Computed values

crystal & space group & theory & 5s-projected electron count per Sb site in the occupied bands & DOS-weighted average of E − E$_F$ over occupied Sb 5s states [eV] & 5p-projected electron count per Sb site in the occupied bands & DOS-weighted average of E − E$_F$ over occupied Sb 5p states [eV] \\
\hline
La3Pd2Sb4 & C2/m & r²SCAN+rVV10 & 1.5 & -9.57 & 3.5 & -2.87 \\